DFT results

With r2SCAN+rVV10, we obtain for C24H32CdN4O14S2 in P-1 a nearest neighbours (O–S) of 1.46 Å and a nearest neighbours (Cd–O) of 2.29 Å.
Calculations on Br<sub>8</sub>Tl<sub>3</sub>W in Cmc2<sub>1</sub>, no. 36 with r2SCAN+U+rVV10 yield a nearest neighbours (W–Br) of 2.52 Å and a nearest neighbours (Tl–Br) of 2.88 Å.
Calculations on SbBrF8 in Pcca with r2SCAN+rVV10 yield a nearest neighbours (Br–F) of 1.74 Å and a nearest neighbours (Sb–F) of 1.87 Å.
With r2SCAN+rVV10, we obtain for TlHgAlCl4 in No. 12 a nearest neighbours (Al–Cl) of 2.14 Å, a nearest neighbours (Tl–Cl) of 3.26 Å and a nearest neighbours (Tl–Hg) of 3.31 Å.
Calculations on Ca<sub>2</sub>Ga<sub>3</sub>GePd<sub>4</sub> in P-4m2, no. 115 with r2SCAN yield a nearest neighbours (Pd–Ga) of 2.48 Å, a nearest neighbours (Pd–Ge) of 2.53 Å and a nearest neighbours (Ca–Pd) of 3.23 Å.
Calculations on AsKZn in P6<sub>3</sub>/mmc, no. 194 with r2SCAN+rVV10 yield a nearest neighbours (Zn–As) of 2.42 Å and a nearest neighbours (K–Zn) of 3.50 Å.
With r2SCAN, we obtain for CrSiZr in Pnma, no. 62 a nearest neighbours (Cr–Si) of 2.51 Å and a nearest neighbours (Zr–Si) of 2.73 Å.
With r2SCAN, we obtain for SrZn<sub>4</sub> in I4/mmm, no. 139 a nearest neighbours (Zn–Zn) of 2.56 Å and a nearest neighbours (Sr–Zn) of 3.35 Å.
With r2SCAN, we obtain for CeCoSb<sub>2</sub> in P4/nmm, no. 129 a nearest neighbours (Co–Sb) of 2.56 Å, a nearest neighbours (Sb–Sb) of 3.10 Å and a nearest neighbours (Ce–Co) of 3.17 Å.
Calculations on Au<sub>3</sub>IrZn<sub>4</sub> in P4/mmm, no. 123 with r2SCAN yield a nearest neighbours (Ir–Zn) of 2.60 Å and a nearest neighbours (Au–Zn) of 2.72 Å.
Calculations on Cu<sub>2</sub>ScZn<sub>2</sub> in P2<sub>1</sub>/m, no. 11 with r2SCAN yield a nearest neighbours (Cu–Zn) of 2.35 Å and a nearest neighbours (Sc–Cu) of 2.67 Å.
Calculations on K<sub>3</sub>PaPu<sub>2</sub>Te<sub>6</sub> in C2/m, no. 12 with r2SCAN+rVV10 yield a nearest neighbours (Pa–Te) of 3.12 Å, a nearest neighbours (Pu–Te) of 3.19 Å and a nearest neighbours (K–Te) of 3.48 Å.
Calculations on C8H10O4 in P-1 with r2SCAN+rVV10 yield a nearest neighbours (H–O) of 1.01 Å, a nearest neighbours (C–H) of 1.08 Å and a nearest neighbours (C–O) of 1.23 Å.
With r2SCAN, we obtain for Pd9Au2Sn in P4/mmm a nearest neighbours (Pd–Pd) of 2.78 Å, a nearest neighbours (Pd–Sn) of 2.78 Å and a nearest neighbours (Pd–Au) of 2.79 Å.
With r2SCAN, we obtain for IrRuV<sub>6</sub> in Amm2, no. 38 a nearest neighbours (V–V) of 2.54 Å, a nearest neighbours (V–Ir) of 2.56 Å and a nearest neighbours (V–Ru) of 2.56 Å.
Calculations on Pd6Cu5Sb in Cmmm with r2SCAN yield a nearest neighbours (Pd–Cu) of 2.58 Å and a nearest neighbours (Pd–Sb) of 2.67 Å.
With r2SCAN+U, we obtain for AgLa<sub>7</sub>Mn<sub>8</sub>O<sub>24</sub> in Pm-3m, no. 221 a nearest neighbours (Mn–O) of 1.93 Å, a nearest neighbours (La–O) of 2.64 Å and a nearest neighbours (Ag–O) of 2.85 Å.
Calculations on Bi<sub>2</sub>Br<sub>2</sub>Cd<sub>3</sub> in P-1, no. 2 with r2SCAN+rVV10 yield a nearest neighbours (Cd–Br) of 2.70 Å and a nearest neighbours (Cd–Bi) of 2.83 Å.
With r2SCAN, we obtain for Fe<sub>4</sub>Ni<sub>7</sub>Zn in P-1, no. 2 a nearest neighbours (Fe–Ni) of 2.41 Å, a nearest neighbours (Ni–Ni) of 2.46 Å and a nearest neighbours (Ni–Zn) of 2.50 Å.
With r2SCAN, we obtain for O<sub>2</sub>PTi<sub>3</sub> in P-3m1, no. 164 a nearest neighbours (Ti–O) of 2.16 Å and a nearest neighbours (Ti–P) of 2.46 Å.
Calculations on C<sub>30</sub>H<sub>24</sub>O<sub>4</sub>P<sub>2</sub> in P-1, no. 2 with r2SCAN+rVV10 yield a nearest neighbours (C–H) of 1.08 Å, a nearest neighbours (C–C) of 1.39 Å, a nearest neighbours (C–O) of 1.40 Å and a nearest neighbours (P–O) of 1.48 Å.
Calculations on Cd<sub>4</sub>S<sub>6</sub>Si in Cc, no. 9 with r2SCAN yield a nearest neighbours (Si–S) of 2.11 Å and a nearest neighbours (Cd–S) of 2.53 Å.
With r2SCAN+U, we obtain for MgV2O2(BO3) in Pbam a nearest neighbours (B–O) of 1.38 Å, a nearest neighbours (Mg–O) of 1.96 Å and a nearest neighbours (V–O) of 1.98 Å.
With r2SCAN, we obtain for Fe2Pd2Pt in Immm a nearest neighbours (Fe–Pd) of 2.63 Å and a nearest neighbours (Fe–Pt) of 2.70 Å.